Calculated properties

At the HSE06 level, a pair made of an interstitial hydrogen atom and strontium incorporated on the hafnium sublattice (H_i–Sr_Hf) in ordered Hf0.5Zr0.5O2 in Pc (ordered alloy) shows a metastable (0/1-) charge transition level above the VBM of 0.89 eV, a metastable (0/1-) charge transition level below the CBM of 4.69 eV, a metastable (2-/3-) charge transition level above the VBM of 2.48 eV and a metastable (2-/3-) charge transition level below the CBM of 3.10 eV.
At the r²SCAN level, TiNbZn2 in P4/mmm (+2% uniaxial strain along [100]) shows a volume of 15.6 Å^3/atom.
According to r²SCAN, monoclinic intermetallic Zr4Ni2In5 in P2/m has a Zr 4d PDOS at EF (states/eV/Zr atom) of 0.72, a Ni 3d PDOS at EF (states/eV/Ni atom) of 0.41, an In 5s PDOS at EF (states/eV/In atom) of 0.018 and an In 5p PDOS at EF (states/eV/In atom) of 0.16.
According to r²SCAN, cubic niobium aluminum carbide Nb3Al2C in P4132 (calculated at 300 K) (remark: metallic, and in good metals electrons carry most of the heat; the lattice part leaves out scattering by electrons, so may be too high) has a phononic part of the thermal conductivity of 14 W m⁻¹ K⁻¹, a lattice thermal conductivity without isotope scattering of 14 W m⁻¹ K⁻¹, a lattice thermal conductivity κL for 100 nm grains of 7.5 W m⁻¹ K⁻¹, a lattice thermal diffusivity of 5.9 mm²/s, a constant-volume volumetric heat capacity ρc_v of 2.33 MJ/(m³ K) and a heat-capacity-weighted anharmonic linewidth (% of frequency) of 0.31.
According to r²SCAN, Cs2AgIrCl6 in P-3m1 has a static dielectric constant of 6.2.
According to r²SCAN, monoclinic TiAg2Te3O12 in C2/m has an energy separation between the two highest valence bands of 0.03 eV.
At the PBEsol level, rhombohedral hafnium tantalum vanadium carbide HfTa2VC3 in R3m shows a lowest optical phonon frequency at Γ (imaginary shown as negative) of 59.16 1/cm, a basal-plane resistivity due to electron-phonon scattering at 300 K of 116.6 μΩ cm, a phonon-limited resistivity along the c axis at 300 K of 95.08 μΩ cm, an electron-phonon mass enhancement parameter λ of 0.816 and an electron mean free path at 300 K of 1.783 nm.
At the r²SCAN shifted to the HSE06 gap level, monoclinic LaCa2SbO6 in Pc shows a refractive index in the long-wavelength limit of 1.90, an ε∞ of 3.59, a refractive index at a wavelength of 589 nm of 1.92, a static electronic birefringence of 0.025, a birefringence (λ = 589 nm) of 0.027 and an Abbe value of 46.
According to HSE06, sulfur incorporated on the nitrogen sublattice (S_N) in rock-salt AlN has a (1+/0) charge transition level above the VBM of 5.31 eV, a (1+/0) charge transition level below the CBM of 0.75 eV, a (0/1-) charge transition level above the VBM of 5.77 eV and a (0/1-) charge transition level below the CBM of 0.29 eV.
According to r²SCAN, monoclinic intermetallic Ti2NbPd8 in C2/m has a Ti 3d PDOS at EF (states/eV/Ti atom) of 0.83, a Nb 4d PDOS at EF (states/eV/Nb atom) of 0.77 and a Pd 4d PDOS at EF (states/eV/Pd atom) of 0.19.
According to r²SCAN+U, alpha-Co2P2O7 has a calculated energy gap of 3.53 eV.
According to PBEsol, indium incorporated on the gallium sublattice (In_Ga) (site 3 of 3) in trigonal AlGa5N5As in P3 (In doping level: 6.67%) has a median optical transition energy E_med of 5.826 eV.
At the r²SCAN+rVV10 shifted to the HSE06 gap level, C9H9BrCuN5 in P-1 shows a n(589 nm) at 41° from the b axis of 1.61, a RI at 589 nm (vibration direction 28° from a) of 1.93 and a n(589 nm) at 45° from c of 2.07.
According to r²SCAN, the (02-21) surface of Ba4IrO6 in R-3c (ending in half a plane of Ba2Ir over O) has a surface energy per unit area of 0.75 J m⁻².
According to HSE06+SOC, positive charge carriers (holes) in monoclinic Zn3TeS2 in Cc has a S (600 K, doping 1e+18 cm⁻³) of 599 μV/K, a S (600 K, doping 1e+19 cm⁻³) of 403 μV/K, a S (600 K, doping 1e+20 cm⁻³) of 222 μV/K and a S (600 K, doping 1e+21 cm⁻³) of 85 μV/K.
According to r²SCAN, tetragonal intermetallic Ti2Ta2Ir in I4/mmm has a wavelength of the dip in reflectivity of 440 nm and a reflectance at the local minimum of the reflection spectrum of 49 %.
At the MACE-MPA-0 (machine-learned potential) level, rhombohedral Al2Ga3P4Sb in R3m shows a Voigt–Reuss–Hill shear modulus of 35.90 GPa, a Young's modulus E in the Hill approximation of 93.10 GPa, a c11 of 126.2 GPa, a c12 of 49.48 GPa, a c13 of 47.48 GPa and a c33 of 146.5 GPa.
At the r²SCAN+rVV10 level, orthorhombic potassium europium iodide K2EuI4 in Pbam shows an E above hull of 3 meV atom⁻¹, an atomisation energy per atom of 3.20 eV atom⁻¹, a ρ of 4.03 g/cm3 and a formation energy E_f calculated with spin–orbit coupling (SOC) of -1.746 eV atom⁻¹.
According to r²SCAN, amorphous Zr0.32B0.29Ti0.24Ni0.15 alloy (remark: a learned potential made the glass) has a mass density of 5.963 g/cm3 and a formation energy relative to the pure elements of -0.329 eV atom⁻¹.
According to r²SCAN, Ba2InGa3Sn4 in P-4m2 has an imaginary part of the interband dielectric function at 0.5 eV of 48, an imaginary part of the interband dielectric function at 0.75 eV of 23, an imaginary part of the interband dielectric function at 1 eV of 20, an imaginary part of the interband dielectric function at 1.25 eV of 17, an imaginary part of the interband dielectric function at 1.5 eV of 21 and an imaginary part of the interband dielectric function at 2 eV of 26.
At the r²SCAN level, MnRuRhGe in F-43m shows a bulk modulus B of 220 GPa.
At the r²SCAN+rVV10 level, monoclinic La3CsCBr6 in C2/m shows a formation enthalpy of -1.97 eV atom⁻¹.
At the r²SCAN+rVV10 with HSE06 band edges level, nitrogen incorporated on the oxygen sublattice (N_O) in laurionite-type BaOHI (growth conditions giving the lowest defect formation energy) shows a formation energy ΔEf with the Fermi level at the center of the bandgap of 3.23 eV.
Measurements on unstrained NpNi2 (Laves phase, Fd-3m) find a saturation moment per atom of 0.367 μB (polycrystal, 5 K, extrapolated to saturation). At the PBEsol level, rhombohedral intermetallic NpNi2 in R-3m (+1.5% [0001] uniaxial strain) shows a magnetic moment of 0.00 μ_B/atom.